Simulation summary

formula & symmetry & theory & g(E$_{F}$) [per eV per atom] \\
\hline
Mg2Ni3Ga4 & Fmmm & r²SCAN & 0.51 \\
Pd$_{4}$AgS & C2/c & r²SCAN & 0.48 \\
Ni$_{3}$Zn$_{2}$Ga & P4/mmm & r²SCAN & 0.44 \\
RuCuZn$_{2}$ & Fm$\bar{3}$m & r²SCAN & 0.25 \\
Sr$_{3}$Mg$_{2}$In$_{7}$ & R$\bar{3}$m & r²SCAN & 0.40 \\
MnRhZnGa & F$\bar{4}$3m & r²SCAN & 0.36 \\
La$_{2}$TaVN$_{5}$ & P2$_{1}$ & r²SCAN & 0.088 \\
YPt$_{2}$In$_{2}$ & P$\bar{3}$m1 & r²SCAN & 0.27 \\
TaW2Se2S4 & P3m1 & r2SCAN+rVV10 & 0.13 \\
Cu$_{2}$F$_{3}$ & Imm2 & r2SCAN+U & 0.44 \\
YRuGe$_{2}$ & P2$_{1}$/m & r²SCAN & 0.32 \\
YCo2NiB & P4/mmm & r²SCAN & 0.16 \\
Sc$_{3}$Si$_{2}$ & P4/mbm & r²SCAN & 0.75 \\
FeIr$_{3}$Al$_{2}$ & P4/mmm & r²SCAN & 0.22 \\
ordered Mg$_{0.5}$Zn$_{0.5}$Zr & P4mm & r²SCAN & 0.70 \\
Ca$_{3}$Ni$_{6}$GaB$_{2}$ & R$\bar{3}$m & r²SCAN & 0.50 \\
Y4Pd12P & Im-3m & r²SCAN & 0.20 \\
HoMn$_{2}$Si$_{2}$ & I4/mmm & r²SCAN & 0.37 \\
Bi3Sb & R3m & r2SCAN+rVV10 & 0.061 \\
ZrTi$_{2}$NbN$_{4}$ & P2/m & r²SCAN & 0.42 \\
Ca$_{4}$Al$_{2}$Sn$_{5}$ & P2/m & r²SCAN & 0.27 \\
Ca$_{5}$Ga$_{2}$ & Ibam & r²SCAN & 0.22 \\
YMgRu & P2$_{1}$/c & r²SCAN & 0.68 \\
Ca$_{3}$Ag$_{6}$Sn$_{5}$ & Immm & r²SCAN & 0.39 \\